Computed values

Within DFT-r2SCAN, RbEu2F8 (space group C2/m) is found to have an isochoric heat capacity (50 K) of 62 J/(mol K), an isochoric heat capacity (100 K) of 140 J/(mol K), an isochoric heat capacity (200 K) of 219 J/(mol K), an isochoric heat capacity (298 K) of 246 J/(mol K), an isochoric heat capacity (600 K) of 267 J/(mol K) and an isochoric heat capacity (1000 K) of 272 J/(mol K).